Simulation summary

crystal	symmetry	method	result
Sm2PdO4	P21/c	r²SCAN	conventional cell volume (14 atoms) 194.7 Å³
PtAgGa2	Pmc21	GGA-PBEsol	conventional cell volume (Z = 2) 131.3 Å³
Li4Ta7Nb5O32	P1	SevenNet-0+D3(BJ) (machine-learned potential)	conventional cell volume (48 atoms) 556.4 Å³
geversite (platinum diantimonide)	-	r²SCAN	conventional cell volume 275.4 Å³; number of atoms in the cell 12
AlNb$_{4}$C$_{3}$ MAX phase	-	GGA-PBEsol	conventional cell volume 203.0 Å³; number of atoms in the cell 16
LaThSe4Cl4	C2	rev-vdW-DF2	conventional cell volume (Z = 2) 580.8 Å³
K$_{2}$Cs$_{2}$OAt$_{2}$	I4/mmm, no. 139	r²SCAN	conventional cell volume 593.6 Å³; number of formula units Z 2; volume per atom 42.40 Å³
ordered Hf$_{0.5}$Zr$_{1.5}$Se$_{3}$	R3, no. 146	GGA-PBEsol	conventional cell volume (hexagonal axes) 677.4 Å³; number of atoms in the cell 30
Ba2SiS4	Ama2	r²SCAN-L	conventional cell volume 789.4 Å³; number of atoms in the cell 28; volume per atom 28.19 Å³
1T-SnSe2	P-3m1	optB88-vdW	conventional cell volume (Z = 1) 82.05 Å³; volume per atom 27.35 Å³
ordered SnSe$_{0.5}$S$_{0.5}$	Pmc2$_{1}$, no. 26	MACE-MPA-0 (machine-learned potential)	conventional cell volume (8 atoms) 221.1 Å³
AlPt$_{2}$Mn$_{2}$Ti$_{2}$Ge	P$\bar{4}$m2, no. 115	GGA-PBEsol	conventional cell volume (8 atoms) 108.2 Å³
CoPd3Ni2	C2/m	DFT-LDA	conventional cell volume (Z = 2) 148.6 Å³
Tl$_{2}$LaAcTe$_{3}$Se	Pm, no. 6	HSE	conventional cell volume (Z = 1) 306.3 Å³; volume per atom 38.29 Å³
Y$_{4}$Te$_{3}$Se$_{2}$S$_{2}$	C2, no. 5	DFT-LDA	conventional cell volume (22 atoms) 591.0 Å³
B2 CoAl	Pm-3m	r²SCAN+rVV10	conventional cell volume 22.33 Å³; number of atoms in the cell 2
SnNa$_{2}$BaS$_{2}$Se$_{2}$	C2, no. 5	PET-OMAD-S (machine-learned potential)	conventional cell volume (Z = 2) 443.5 Å³; volume per atom 27.72 Å³
KCu3S2	P63/mmc	HSE	conventional cell volume 320.0 Å³; number of formula units Z 2; volume per atom 26.67 Å³
silicon(IV) iodide (SiI$_{4}$)	Pa$\bar{3}$, no. 205	HSEsol	conventional cell volume (40 atoms) 1761 Å³
Al$_{3}$Pd$_{4}$Ba$_{2}$	Cmce, no. 64	r²SCAN	conventional cell volume 752.0 Å³; number of formula units Z 4
Mn$_{2}$BaP$_{2}$	I4/mmm, no. 139	vdW-DF-cx	conventional cell volume 178.5 Å³; number of formula units Z 2
MgCsN$_{3}$O$_{6}$	R3, no. 146	DFT-LDA	conventional cell volume (hexagonal axes) 408.3 Å³; number of atoms in the cell 33
PbS$_{2}$O$_{5}$	P2$_{1}$/c, no. 14	GGA-PBE	conventional cell volume (32 atoms) 488.8 Å³
Sc3AlO6	P-3m1	r²SCAN	conventional cell volume (10 atoms) 116.9 Å³
beta-SnS	Cmcm	DFT-LDA	conventional cell volume (Z = 4) 180.8 Å³
Pt$_{2}$Ho	Fd$\bar{3}$m, no. 227	HSE	conventional cell volume (Z = 8) 439.9 Å³
Pt$_{2}$SnLa	P4/mmm, no. 123	GGA-PBEsol	conventional cell volume (Z = 1) 83.46 Å³; volume per atom 20.86 Å³
Mn5CdSe	P4/mmm	GGA-PBEsol	conventional cell volume 99.54 Å³; number of formula units Z 1
BaZn2Sn	R-3m	r²SCAN	conventional cell volume (hexagonal axes, Z = 3) 327.7 Å³
PdNiK$_{2}$F$_{6}$	Fm$\bar{3}$m, no. 225	r²SCAN	conventional cell volume 563.2 Å³; number of formula units Z 4
PbGe3O8	C2/m	MACE-MPA-0 (machine-learned potential)	conventional cell volume 260.8 Å³; number of atoms in the cell 24
PbHfSr$_{2}$O$_{6}$	I4/m, no. 87	GGA-PBEsol	conventional cell volume (20 atoms) 280.4 Å³